Calculated properties

crystal & functional & valence band offset E$_{v}$(LiF) − E$_{v}$(TiP$_{2}$S$_{6}$) [eV] & conduction band offset E$_{c}$(LiF) − E$_{c}$(TiP$_{2}$S$_{6}$) [eV] \\
\hline
Fm-3m LiF(100) on Fdd2 TiP2S6(100) & r2SCAN+rVV10 with HSE06 band edges & -2.32 & 7.20 \\